With DFT (r2SCAN), we obtain for hexagonal La2Pd6Si3 (P-62m) an energy above hull of 57 meV/atom, a cohesive energy of 5.08 eV/atom, a states at Fermi level of 0.58 per eV per atom, an unenhanced Sommerfeld coefficient of 15.1 mJ/(mol K²) and a density of 8.07 g/cm³.
With DFT (r2SCAN), we obtain for Ba2Mg3Au2 (C2/m) an energy above hull of 26 meV/atom, a cohesive energy of 2.79 eV/atom, a states at Fermi level of 0.63 per eV per atom, an unenhanced Sommerfeld coefficient of 10.43 mJ/(mol K²), a density of 6.11 g/cm³ and a formation energy with spin-orbit coupling of -0.509 eV/atom.
Calculations on monoclinic Mo6Fe11C5 (C2/m) with DFT (r2SCAN) yield an energy above hull of 139 meV/atom, a cohesive energy of 5.54 eV/atom, a states at Fermi level of 0.57 per eV per atom, an unenhanced Sommerfeld coefficient of 29.7 mJ/(mol K²) and a density of 8.44 g/cm³.
Calculations on hexagonal La2MnAl3 (P63/mmc) with DFT (r2SCAN) yield an energy above hull of 0.0 meV/atom, a cohesive energy of 4.09 eV/atom, a states at Fermi level of 0.48 per eV per atom, an unenhanced Sommerfeld coefficient of 6.84 mJ/(mol K²) and a density of 5.12 g/cm³.
With DFT (r2SCAN), we obtain for tetragonal Y2Pt4GaGe3 (P-4m2) an energy above hull of 4 meV/atom, a cohesive energy of 5.53 eV/atom, a states at Fermi level of 0.49 per eV per atom, an unenhanced Sommerfeld coefficient of 11.5 mJ/(mol K²), a density of 11.27 g/cm³ and a formation energy with spin-orbit coupling of -0.967 eV/atom.
With DFT (r2SCAN), we obtain for La2Pd3Ga9 (C2/c) an energy above hull of 52 meV/atom, a cohesive energy of 3.92 eV/atom, a states at Fermi level of 0.36 per eV per atom, an unenhanced Sommerfeld coefficient of 11.9 mJ/(mol K²) and a density of 8.01 g/cm³.
Calculations on cubic Zn3Ga8 (Pm-3m) with DFT (r2SCAN) yield an energy above hull of 58 meV/atom, a cohesive energy of 2.41 eV/atom, a states at Fermi level of 0.30 per eV per atom, an unenhanced Sommerfeld coefficient of 7.7 mJ/(mol K²) and a density of 6.30 g/cm³.
Calculations on BaMgAl2Sn (Imm2) with DFT (r2SCAN) yield an energy above hull of 69 meV/atom, a cohesive energy of 3.20 eV/atom, a states at Fermi level of 0.25 per eV per atom, an unenhanced Sommerfeld coefficient of 3.00 mJ/(mol K²), a density of 4.18 g/cm³ and a formation energy with spin-orbit coupling of -0.361 eV/atom.
Calculations on rhombohedral Sc4Pd2ZnGa (R-3m) with DFT (r2SCAN) yield an energy above hull of 23 meV/atom, a cohesive energy of 4.29 eV/atom, a states at Fermi level of 0.60 per eV per atom, an unenhanced Sommerfeld coefficient of 11.36 mJ/(mol K²) and a density of 5.99 g/cm³.
Calculations on trigonal RaRhIrO6 (P312) with DFT (r2SCAN) yield an energy above hull of 31 meV/atom, a cohesive energy of 4.82 eV/atom, a states at Fermi level of 0.21 per eV per atom, an unenhanced Sommerfeld coefficient of 4.50 mJ/(mol K²), a density of 7.38 g/cm³ and a formation energy with spin-orbit coupling of -1.386 eV/atom.
With DFT (r2SCAN), we obtain for tetragonal TaFePd14 (P4/mmm) an energy above hull of 36 meV/atom, a cohesive energy of 4.58 eV/atom, a states at Fermi level of 0.82 per eV per atom, an unenhanced Sommerfeld coefficient of 30.9 mJ/(mol K²), a density of 12.03 g/cm³ and a formation energy with spin-orbit coupling of -0.201 eV/atom.
Experiment gives Ni5P2 (P-3) a density of 7.28 g/cm³. Calculations on hexagonal Ni5P2 (P63cm) with DFT (r2SCAN) yield an energy above hull of 17 meV/atom, a cohesive energy of 4.75 eV/atom, a states at Fermi level of 0.38 per eV per atom, an unenhanced Sommerfeld coefficient of 6.23 mJ/(mol K²) and a density of 7.94 g/cm³.
With DFT (r2SCAN), we obtain for Ag3Zn6Ga2 (C2/m) an energy above hull of 97 meV/atom, a cohesive energy of 2.04 eV/atom, a states at Fermi level of 0.27 per eV per atom, an unenhanced Sommerfeld coefficient of 7.0 mJ/(mol K²) and a density of 7.90 g/cm³.
Calculations on SrNi2Bi2 (I4/mmm) with DFT (r2SCAN) yield an energy above hull of 138 meV/atom, a cohesive energy of 3.42 eV/atom, a states at Fermi level of 0.48 per eV per atom, an unenhanced Sommerfeld coefficient of 5.70 mJ/(mol K²), a density of 8.81 g/cm³ and a formation energy with spin-orbit coupling of -0.246 eV/atom.
Calculations on rhombohedral BaPdCuSi (R3m) with DFT (r2SCAN) yield an energy above hull of 96 meV/atom, a cohesive energy of 4.18 eV/atom, a states at Fermi level of 0.39 per eV per atom, an unenhanced Sommerfeld coefficient of 3.68 mJ/(mol K²) and a density of 6.28 g/cm³.
Calculations on Sr3Al2ZrO9 (P-3m1) with DFT (r2SCAN) yield an energy above hull of 87 meV/atom, a cohesive energy of 6.00 eV/atom, a states at Fermi level of 0.31 per eV per atom, an unenhanced Sommerfeld coefficient of 10.8 mJ/(mol K²) and a density of 5.09 g/cm³.
Calculations on tetragonal BaMg2Sn2 (I4/mmm) with DFT (r2SCAN) yield an energy above hull of 0.0 meV/atom, a cohesive energy of 2.97 eV/atom, a states at Fermi level of 0.21 per eV per atom, an unenhanced Sommerfeld coefficient of 2.50 mJ/(mol K²), a density of 4.76 g/cm³ and a formation energy with spin-orbit coupling of -0.582 eV/atom.
Calculations on orthorhombic Fe4IrAl5 (Pmmm) with DFT (r2SCAN) yield an energy above hull of 76 meV/atom, a cohesive energy of 4.73 eV/atom, a states at Fermi level of 0.27 per eV per atom, an unenhanced Sommerfeld coefficient of 6.4 mJ/(mol K²), a density of 7.24 g/cm³ and a formation energy with spin-orbit coupling of -0.355 eV/atom.
With DFT (r2SCAN), we obtain for monoclinic Pt8Cu3B2 (C2/m) an energy above hull of 85 meV/atom, a cohesive energy of 5.49 eV/atom, a states at Fermi level of 0.41 per eV per atom, an unenhanced Sommerfeld coefficient of 12.5 mJ/(mol K²), a density of 16.06 g/cm³ and a formation energy with spin-orbit coupling of -0.114 eV/atom.
With DFT (r2SCAN), we obtain for monoclinic Ca3Cu2In4 (C2/m) an energy above hull of 51 meV/atom, a cohesive energy of 3.04 eV/atom, a states at Fermi level of 0.40 per eV per atom, an unenhanced Sommerfeld coefficient of 8.37 mJ/(mol K²) and a density of 5.40 g/cm³.
With DFT (r2SCAN), we obtain for B19 TiPd (Pmma) an energy above hull of 6 meV/atom, a cohesive energy of 4.94 eV/atom, a states at Fermi level of 0.92 per eV per atom, an unenhanced Sommerfeld coefficient of 4.32 mJ/(mol K²) and a density of 8.25 g/cm³.
Calculations on tetragonal SrPt2Si2 (P4/nmm) with DFT (r2SCAN) yield an energy above hull of 29 meV/atom, a cohesive energy of 5.47 eV/atom, a states at Fermi level of 0.41 per eV per atom, an unenhanced Sommerfeld coefficient of 4.85 mJ/(mol K²), a density of 9.68 g/cm³ and a formation energy with spin-orbit coupling of -0.961 eV/atom.
Calculations on tetragonal Ca2YRh4Sb3 (P-4m2) with DFT (r2SCAN) yield an energy above hull of 66 meV/atom, a cohesive energy of 4.61 eV/atom, a states at Fermi level of 0.44 per eV per atom, an unenhanced Sommerfeld coefficient of 10.4 mJ/(mol K²), a density of 7.25 g/cm³ and a formation energy with spin-orbit coupling of -0.835 eV/atom.
Calculations on monoclinic U2W3Si4 (P21/c) with DFT (r2SCAN) yield an energy above hull of 0.0 meV/atom, a cohesive energy of 6.29 eV/atom, a states at Fermi level of 0.67 per eV per atom, an unenhanced Sommerfeld coefficient of 14.22 mJ/(mol K²), a density of 12.55 g/cm³ and a formation energy with spin-orbit coupling of -0.369 eV/atom.
With DFT (r2SCAN), we obtain for monoclinic Sr2Ag2In3 (C2/m) an energy above hull of 82 meV/atom, a cohesive energy of 2.75 eV/atom, a states at Fermi level of 0.41 per eV per atom, an unenhanced Sommerfeld coefficient of 6.79 mJ/(mol K²) and a density of 6.46 g/cm³.
Calculations on orthorhombic Cu4ZnSi (Cmcm) with DFT (r2SCAN) yield an energy above hull of 99 meV/atom, a cohesive energy of 3.61 eV/atom, a states at Fermi level of 0.32 per eV per atom, an unenhanced Sommerfeld coefficient of 4.50 mJ/(mol K²) and a density of 7.55 g/cm³.
Calculations on trigonal Y2HfN3 (P-3m1) with DFT (r2SCAN) yield an energy above hull of 9 meV/atom, a cohesive energy of 6.80 eV/atom, a states at Fermi level of 0.18 per eV per atom, an unenhanced Sommerfeld coefficient of 2.58 mJ/(mol K²), a density of 8.22 g/cm³ and a formation energy with spin-orbit coupling of -1.968 eV/atom.
Calculations on tetragonal Ba2YTi3O8 (P4/mmm) with r2SCAN+U yield an energy above hull of 39 meV/atom, a states at Fermi level of 0.23 per eV per atom, an unenhanced Sommerfeld coefficient of 7.4 mJ/(mol K²) and a density of 5.81 g/cm³.
Calculations on cubic ScZrIrCu (F-43m) with DFT (r2SCAN) yield an energy above hull of 31 meV/atom, a cohesive energy of 5.84 eV/atom, a states at Fermi level of 0.72 per eV per atom, an unenhanced Sommerfeld coefficient of 6.76 mJ/(mol K²), a density of 9.46 g/cm³ and a formation energy with spin-orbit coupling of -0.659 eV/atom.
Calculations on orthorhombic HfTi5Ru6 (Immm) with DFT (r2SCAN) yield an energy above hull of 20 meV/atom, a cohesive energy of 6.45 eV/atom, a states at Fermi level of 0.19 per eV per atom, an unenhanced Sommerfeld coefficient of 5.3 mJ/(mol K²), a density of 9.55 g/cm³ and a formation energy with spin-orbit coupling of -0.824 eV/atom.
With DFT (r2SCAN), we obtain for tetragonal Sc3ZrCu2 (P4mm) an energy above hull of 79 meV/atom, a cohesive energy of 4.38 eV/atom, a states at Fermi level of 0.98 per eV per atom, an unenhanced Sommerfeld coefficient of 13.92 mJ/(mol K²) and a density of 5.01 g/cm³.
Calculations on LaNi2Si (R-3m) with DFT (r2SCAN) yield an energy above hull of 0.0 meV/atom, a cohesive energy of 5.14 eV/atom, a states at Fermi level of 0.57 per eV per atom, an unenhanced Sommerfeld coefficient of 5.32 mJ/(mol K²) and a density of 6.80 g/cm³.